First-principles data

Q: What does rigid-ion Morse (force field) give for TiSn₂Ba₃O₉ (space group P4/mmm)?
A: The unit cell volume (15 atoms) is 204.7 Å³ and the volume per atom is 13.64 Å³.

Task: estimate the HSEsol+SOC result for NiTi2Te4 (space group C2/m).
Answer: unit cell volume (14 atoms) 303.2 Å³

Q: What does MACE-MPA-0 (machine-learned potential) give for LaTiO₃ (lanthanum titanium trioxide) (space group P3m1)?
A: The unit cell volume (5 atoms) is 67.86 Å³.

Q: What does PET-OMat-S (machine-learned potential) give for Eu2Mg4AgAu (space group Amm2)?
A: The unit cell volume (Z = 2) is 405.9 Å³.

Q: What does r²SCAN give for Al₆PtGd₂Si₄ (space group R-3m)?
A: The unit cell volume (hexagonal axes, 39 atoms) is 765.6 Å³.

Task: estimate the HSEsol result for ZrY₂O₅ (space group P2₁/c).
Answer: unit cell volume (32 atoms) 417.0 Å³

Task: estimate the HSE06+D3 result for SbS₂ (space group C2/m).
Answer: unit cell volume (Z = 8) 582.5 Å³

Q: What does r²SCAN+rVV10 give for Ga₂Cu₃P₄ (space group P3m1)?
A: The unit cell volume (Z = 8) is 1211 Å³.